{"compound": "Li2BeO2", "space_group": "P2_1/c", "method": "DFT (r2SCAN)", "magnetic moment [μB per formula unit]": 0.00}
{"compound": "Ca2Ni3Ge2", "space_group": "Pmma", "method": "DFT (r2SCAN)", "total spin moment [μB/formula unit]": 0.00}
{"compound": "MnHf(AsO4)2", "space_group": "I-4m2", "method": "r²SCAN+U", "total magnetic moment [μB per formula unit]": 0.00}
{"compound": "VSn3Se8", "space_group": "P2/m", "method": "DFT (r2SCAN)", "remark": "another spin order may be lower", "net moment [μB/formula unit]": 1.09}
{"compound": "Mn3Ir", "space_group": "Pm-3n", "method": "DFT-PBEsol", "remark": "not the ground state", "magnetic moment [μB per formula unit]": 3.21}
{"compound": "Cu2GaBS4", "space_group": "I-4", "method": "DFT (r2SCAN)", "magnetic moment [μB per formula unit]": 0.00}
{"compound": "Al2(BO3)F3", "space_group": "R32", "method": "hybrid DFT (HSE06)", "net magnetic moment [μB/formula unit]": 0.00}
{"compound": "LiSr2TlGe2", "space_group": "Pmc21", "method": "DFT-PBE", "net moment [μB/formula unit]": 0.00}
{"compound": "La3AlO6", "space_group": "Cmc2_1", "method": "DFT (r2SCAN)", "magnetic moment [μB per formula unit]": 0.00}
{"compound": "brownmillerite Ca2Fe2O5", "method": "r²SCAN+U", "total spin moment per formula unit [μB]": 0.00}
{"compound": "Si15As16P2S15", "space_group": "P1", "method": "rev-vdW-DF2", "net magnetic moment [μB per formula unit]": 0.00}
{"compound": "LaTiSiO4N", "space_group": "Cc", "method": "r²SCAN+rVV10", "magnetic moment [μB per formula unit]": 0.00}
{"compound": "VSSe", "space_group": "P6_3mc", "method": "DFT (r2SCAN)", "remark": "other calculations of this phase find no net moment", "net moment [μB/formula unit]": 0.92}
{"compound": "SrCa3O4", "space_group": "Cmmm", "method": "r²SCANh", "magnetic moment [μB per formula unit]": 0.00}
{"compound": "Ca3La2Pb3", "space_group": "P6_3/mcm", "method": "DFT-PBE", "total spin moment per formula unit [μB]": 0.00}
{"compound": "Na2YPuO4", "space_group": "P2/m", "method": "DFT (r2SCAN)", "total magnetic moment [μB/formula unit]": 0.00}
{"compound": "BiMnIrO6", "space_group": "P42nm", "method": "r²SCAN+U", "net magnetic moment [μB per formula unit]": 0.00}
{"compound": "NbCo2", "space_group": "Immm", "method": "PBEsol+SOC", "magnetic moment per formula unit [μB]": 1.49}
{"compound": "In4(C4H10S)F12·H2O", "space_group": "P1", "method": "DFT (r2SCAN)", "magnetic moment [μB per formula unit]": 0.00}
{"compound": "FeIrZn4", "space_group": "C2/m", "method": "DFT (LDA)", "total magnetic moment per formula unit [μB]": 0.00}
{"compound": "NaCuFeO2", "space_group": "Pnma", "method": "DFT (r2SCAN)", "remark": "another spin order may be lower", "magnetic moment per formula unit [μB]": 4.0}
{"compound": "CdCoOS", "space_group": "P4/nmm", "method": "DFT (r2SCAN)", "remark": "another spin order may be lower", "net magnetic moment [μB per formula unit]": 2.58}
{"compound": "FeRu3Co2Ni2", "space_group": "Fmm2", "method": "hybrid DFT (HSE06)", "remark": "another spin order may be lower", "total magnetic moment [μB per formula unit]": 12.94}
{"compound": "Sc2Si5Sb3", "space_group": "P3m1", "method": "r²SCAN+rVV10", "total magnetic moment [μB per formula unit]": 0.00}